DFT results

CrRh3O6 in P21/c by HSE06 => largest atomic moment 2.42 μB, magnetisation 0.00 T, lead of parallel spins over the best other order -11 meV per magnetic atom
TaMgBa2O6 in Fm-3m, No. 225 by r2SCAN => largest atomic moment 0.17 μB, magnetisation 0.08 T, size of the spin polarisation at Fermi level 99 %, lead of parallel spins over the best other order 8 meV per magnetic atom
Fe3GaSn2 in P6/mmm by r2SCAN => largest atomic moment 2.47 μB, magnetisation 0.00 T, size of the spin polarisation at Fermi level 0.00 %, lead of parallel spins over the best other order -15 meV per magnetic atom
ordered ZrSe0.5S0.5 in P42/n, No. 86 by r2SCAN (remark: the magnetic order is undecided) => largest atomic moment 0.07 μB, magnetisation 0.05 T, size of the spin polarisation at Fermi level 1 %, lead of parallel spins over the best other order 2 meV per magnetic atom
manganese arsenide in P63/mmc, No. 194 by r2SCAN => largest atomic moment 3.95 μB, magnetisation 1.09 T, size of the spin polarisation at Fermi level 95 %, lead of parallel spins over the best other order 45 meV per magnetic atom; vs experiment: MnAs (NiAs type, P63/mmc): ordered moment = 3.4 μB (for Mn); MnAs (hexagonal, P63/mmc): saturation magnetisation = 0.842 T
InCuCo2MnSi in Pmmn, No. 59 by r2SCAN (remark: the magnetic order is undecided) => largest atomic moment 3.23 μB, magnetisation 0.75 T, size of the spin polarisation at Fermi level 58 %, lead of parallel spins over the best other order 0.0 meV per magnetic atom
GeV2Se5 in Pm, No. 6 by r2SCAN+rVV10 => largest atomic moment 2.04 μB, size of the spin polarisation at Fermi level 87 %
FeVTi2 in Fm-3m, No. 225 by PBEsol => largest atomic moment 1.33 μB, magnetisation 0.00 T, size of the spin polarisation at Fermi level 0.00 %, lead of parallel spins over the best other order -33 meV per magnetic atom